| Crystal | Symmetry | System | Functional | Remark | Result |
|---|---|---|---|---|---|
| Be2 Mg1 P2 | P-4m2 | - | r2SCAN meta-GGA | - | calculated density 2.14 g cm⁻³; cohesive energy 3.73 eV/atom |
| Be1 Se4 Zn3 | I-42m | - | r2SCAN meta-GGA | - | F_vib including zero-point energy at 50 K 35 meV atom⁻¹; F_vib including zero-point energy at 100 K 32 meV atom⁻¹; F_vib including zero-point energy at 200 K 13 meV atom⁻¹; F_vib including zero-point energy at 298 K -15 meV atom⁻¹; F_vib including zero-point energy at 600 K -145 meV atom⁻¹; F_vib including zero-point energy at 1000 K -376 meV atom⁻¹ |
| Cu11 Mg4 O15 | Pm | - | r2SCAN meta-GGA | - | theoretical direct band gap 0.62 eV |
| Ag2 Rb1 S4 V1 | Ama2 | - | r2SCAN+rVV10 | - | ΔE(VB1–VB2) 0.00 eV |
| O11 Sr1 Ta4 | P6_322 | holes | HSE06 with spin–orbit coupling | - | absolute Seebeck coefficient S(T = 900 K) at doping level N = 1e+18 cm⁻³ 789 μV K⁻¹; absolute Seebeck coefficient S(T = 900 K) at doping level N = 1e+19 cm⁻³ 591 μV K⁻¹; absolute Seebeck coefficient S(T = 900 K) at doping level N = 1e+20 cm⁻³ 394 μV K⁻¹; absolute Seebeck coefficient S(T = 900 K) at doping level N = 1e+21 cm⁻³ 210 μV K⁻¹ |
| Cm2O2Se | P-3m1 | - | r2SCAN meta-GGA | - | largest sphere-integrated spin magnetic moment 6.37 μB |
| Li2BaFeAlAs2P | Pmmn | double counting: fixed, bands: r2scan, kelvin: 600 | r2SCAN+DMFT at 600 K with a fixed double counting, paramagnetic | - | paramagnetic DMFT band gap 0.0 eV; maximum persistent local magnetic moment along one axis in the paramagnetic state (DMFT) 0.53 μB; largest equal-time local moment ⟨m_z²⟩^(1/2) from dynamical mean-field theory (DMFT) 1.89 μB |
| Ge3O4 | Pbam | (010) surface, 20.9 Å film | HSE06 hybrid DFT | - | surface ionization potential 6.09 eV |
| YMgGa | P-62m | - | r2SCAN meta-GGA | - | reflectivity (450 nm) 57 %; reflectivity (550 nm) 61 %; reflectivity (633 nm) 60 %; reflectivity (650 nm) 61 % |
| As1 O6 Pd1 Sr1 | P312 | - | r2SCAN meta-GGA | - | root-mean-square displacement of oxygen along the c axis at 298 K 0.093 angstrom; root-mean-square displacement of oxygen perpendicular to the c axis at 298 K 0.088 angstrom |
| full-Heusler TiFe2Sn | - | - | WC | - | electronic density of states near the Fermi level (within about 0.2 eV) 0.266 states/eV per atom; average electron speed at the Fermi level 1.502 10⁵ m/s |
| Cd1 O6 Sr2 U1 | P2_1/c | - | r2SCAN meta-GGA | - | one-dimensional r.m.s. amplitude of vibration of strontium atoms at 0 K 0.042 angstrom; one-dimensional r.m.s. amplitude of vibration of cadmium atoms at 0 K 0.036 angstrom; one-dimensional r.m.s. amplitude of vibration of uranium atoms at 0 K 0.026 angstrom; one-dimensional r.m.s. amplitude of vibration of oxygen atoms at 0 K 0.063 angstrom |
| As1 Bi1 Y2 | P6_3/mmc | - | r2SCAN+rVV10 | - | Vzz(Y) -1.87 ×10²¹ V/m²; ηQ(Y) 0.00; Vzz(Bi) -3.45 ×10²¹ V/m²; ηQ(Bi) 0.00; absolute value of the nuclear quadrupole coupling constant of bismuth 35.2 MHz; highest NQR transition frequency for Bi 5.87 MHz |
| cubic potassium fluorogermanate(110) surface | - | 5.8 Å film | HSE06 hybrid DFT | - | surface energy 0.15 J/m² |
| Zn0.625Mg0.375O/ZnO heterostructure, (0001) orientation, at the in-plane lattice constant of In0.0625Ga0.9375N | - | - | HSE06 with spin–orbit coupling | this method failed a lab check: barrier for holes | valence-band offset (first layer minus the second layer) -0.353 eV |
| C1 Cd1 F1 O3 Rb1 | P-6c2 | - | r2SCAN meta-GGA | - | frequency of the highest phonon mode 1522 cm-1; frequency of the highest longitudinal optical (LO) mode at the Γ point 1522 cm-1; average phonon wavenumber 416 cm-1; TD derived from the average phonon frequency 798 K; width of the widest forbidden frequency range between phonon bands 345 cm-1; phonon zero-point energy EZP 77.3 meV atom⁻¹ |
| La1 Ru2 Si2 | I4/mmm | - | r2SCAN meta-GGA | - | ρ (I ∥ a) at 300 K 25 uOhm cm; electrical resistivity along the c axis at 300 K 10 uOhm cm |
| Cd1 K2 Sb2 Sr1 | P-4m2 | - | DFT (PBEsol) | - | formation energy per atom -0.59 eV/atom |
| Ba1 Cu1 F8 Pd2 | P-1 | - | HSE06 hybrid DFT | - | size of the largest magnetic moment inside any copper atomic sphere 0.82 μB |
| Au2 Cl1 Cs3 H1 Rb1 | Pm | - | DFT (PBEsol) | - | relative permittivity εr (electronic contribution, averaged over directions) 3.478; static refractive index n(0) averaged over directions 1.865 |
| As1 La2 Te1 | R-3m | -1% biaxial strain in the (11-20) plane | PET-OMat-S (machine-learned potential) | - | E(ε) − E(0) 2.149 meV atom⁻¹; avg. in-plane stress (+ = tension) -1.096 GPa |
| Al12 Ca1 O27 Si4 | P-3 | electrons | HSE06 with spin–orbit coupling | - | absolute Seebeck coefficient S(T = 300 K) at doping level N = 1e+18 cm⁻³ -381 μV K⁻¹; absolute Seebeck coefficient S(T = 300 K) at doping level N = 1e+19 cm⁻³ -194 μV K⁻¹; absolute Seebeck coefficient S(T = 300 K) at doping level N = 1e+20 cm⁻³ -63 μV K⁻¹ |
| Ni3 Sc4 Si1 | Pmm2 | - | r2SCAN meta-GGA | - | avg. Bader charge (Sc) 1.49 e; avg. Bader charge (Ni) -1.50 e; avg. Bader charge (Si) -1.49 e |
| P4/mmm MnAl(001) on I-42m Cu2HgGeS4(001) | - | - | r2SCAN+rVV10 | - | shortest film–substrate distance 2.28 angstrom |